Calculated properties

Ag₂HgSiTe₂Se₂ (space group C2) by r²SCAN+rVV10 → elastic constant (C11) 44.7 GPa, elastic constant (C12) 25.7 GPa, elastic constant (C13) 22.8 GPa, elastic constant (C22) 48.7 GPa, elastic constant (C23) 33.8 GPa, elastic constant (C33) 60.1 GPa
Cs3LiHg2F9 (space group P-3m1) by HSE06 → calculated gap of one spin 4.49 eV
Ca₂CdO₃ (space group I4/mmm) by HSE06 → calculated least direct gap 3.64 eV, calculated band gap with spin-orbit coupling 3.04 eV
Co₂AlO₄ (space group Imma) by r²SCAN+U → magnetic moment 0.00 μB/atom